First-principles data

formula; symmetry; method; result
Sr8Ni4O15; C2/m; r2SCAN meta-GGA; "cell volume V 708.5 Å³; number of atoms in the cell 54"
ordered GaSe0.75S0.25; #8; DFT-LDA; conventional cell volume (16 atoms) 366.6 Å³
Hf2ReRh; P4/mmm; r2SCAN meta-GGA; volume of the conventional unit cell (Z = 1) 69.04 Å³
MgSbO3; R3; r2SCAN meta-GGA; unit cell volume (hexagonal axes, Z = 6) 352.2 Å³
ordered ZnS0.25Te0.75; #160; DFT-LDA; "volume of the conventional unit cell (hexagonal axes) 602.9 Å³; number of atoms in the cell 24"
ordered VTa0.5Nb0.5C2; #12; DFT (PBEsol); "cell volume V 158.5 Å³; number of atoms in the cell 16; volume per atom 9.908 Å³"
Sc2SbTe; #160; DFT-LDA; "unit cell volume (hexagonal axes, Z = 3) 288.9 Å³; volume per atom 24.08 Å³"
SrLuAgTe3; Cmcm; DFT (PBEsol); cell volume (Z = 4) 693.1 Å³
GeTe; #186; r²SCAN+rVV10; "unit cell volume 224.2 Å³; number of atoms in the cell 8; volume per atom 28.02 Å³"
Nb2MoIr; #225; AM05; "volume of the unit cell 255.5 Å³; number of atoms in the cell 16"
Fe3Co; P4/mmm; r2SCAN meta-GGA; "cell volume 45.84 Å³; number of formula units Z 1"
K2HgBr3Cl; #8; MACE-MPA-0 (machine-learned potential); unit cell volume (Z = 2) 492.5 Å³
TiVSi2; #47; DFT (PBE); "cell volume V 55.15 Å³; number of formula units Z 1"
ordered Ga0.25Al0.75N; #12; SevenNet-l3i5 (machine-learned potential); "unit cell volume 139.5 Å³; number of atoms in the cell 16"
Cu2O; #63; r2SCAN meta-GGA; "conventional cell volume 156.8 Å³; number of atoms in the cell 12"
Hg3Al3S3IBr2; #157; PET-OMat-S+D3(BJ) (machine-learned potential); "unit-cell volume 333.3 Å³; number of formula units Z 1; volume per atom 27.77 Å³"